Calculated properties

Within hybrid DFT (HSE06), SnPb2GeTe4 (Cm) is found to have a calculated least direct gap of 0.93 eV and an energy above competing phases of 26 meV/atom.
Within r2SCAN+U, U2Gd3O10 (Cm) is found to have an effective density of valence states at 300 K of 1.3e+21 per cm³, a distance to the next valence band of its spin of 1.01 eV and a distance to the valence top of the other spin of 0.91 eV.